DFT results

r²SCAN+rVV10 with HSE06 band edges run on HfSe₂(0001) grown on Te₃SeO₈(001) finished: valence band lineup (HfSe₂ measured from Te₃SeO₈) = 1.18 eV, conduction band lineup (HfSe₂ measured from Te₃SeO₈) = -1.74 eV
r²SCAN+rVV10 with HSE06 band edges run on Fm-3m Xe(111) on P-3m1 SrMg2As2(0001), fit 3 finished: valence band lineup (Xe measured from SrMg₂As₂) = -4.16 eV, conduction band lineup (Xe measured from SrMg₂As₂) = 0.955 eV
r²SCAN+rVV10 with HSE06 band edges run on Li₂Se(111) grown on rhombohedral Ga₂O₃(0001) finished: valence band lineup (Li₂Se measured from Ga₂O₃) = 1.78 eV, conduction band lineup (Li₂Se measured from Ga₂O₃) = 0.83 eV
r²SCAN+rVV10 with HSE06 band edges run on Bi₂MoO₆(120) grown on InPO₄(010) finished: valence band lineup (Bi₂MoO₆ measured from InPO₄) = 1.98 eV, conduction band lineup (Bi₂MoO₆ measured from InPO₄) = 0.50 eV
r²SCAN+rVV10 with HSE06 band edges run on KF(100) grown on CsS(101), fit 3 finished: valence band lineup (KF measured from CsS) = -4.06 eV, conduction band lineup (KF measured from CsS) = 1.63 eV
r²SCAN+rVV10 with HSE06 band edges run on Na₃Sb(0001) grown on MnPS₃(001) finished: valence band lineup (Na₃Sb measured from MnPS₃) = 2.53 eV, conduction band lineup (Na₃Sb measured from MnPS₃) = 0.435 eV
r²SCAN+rVV10 with HSE06 band edges run on GaS(0001) grown on Te₃SeO₈(001) finished: valence band lineup (GaS measured from Te₃SeO₈) = 0.76 eV, conduction band lineup (GaS measured from Te₃SeO₈) = -0.88 eV
r²SCAN+rVV10 with HSE06 band edges run on Y₂GeO₅(101̄) grown on SnO₂(110) finished: valence band lineup (Y₂GeO₅ measured from SnO₂) = -0.323 eV, conduction band lineup (Y₂GeO₅ measured from SnO₂) = 2.69 eV
r²SCAN+rVV10 with HSE06 band edges run on P-3m1 Cs2PtC2(10-10) on P63/mmc Al5C3N(0001) finished: valence band lineup (Cs₂PtC₂ measured from Al₅C₃N) = 2.72 eV, conduction band lineup (Cs₂PtC₂ measured from Al₅C₃N) = 1.93 eV
r²SCAN+rVV10 with HSE06 band edges run on K₂PtCl₄(111) grown on Si(110), fit 3 finished: valence band lineup (K₂PtCl₄ measured from Si) = -1.89 eV, conduction band lineup (K₂PtCl₄ measured from Si) = 0.0693 eV
r²SCAN+rVV10 with HSE06 band edges run on B₄C(010) grown on ScPtSb(110) finished: valence band lineup (B₄C measured from ScPtSb) = -1.65 eV, conduction band lineup (B₄C measured from ScPtSb) = 1.35 eV
r²SCAN+rVV10 with HSE06 band edges run on InGaN₂(110) [wurtzite (10-10)] grown on La₂Pd₂O₅(100) finished: valence band lineup (InGaN₂ measured from La₂Pd₂O₅) = 0.61 eV, conduction band lineup (InGaN₂ measured from La₂Pd₂O₅) = -0.66 eV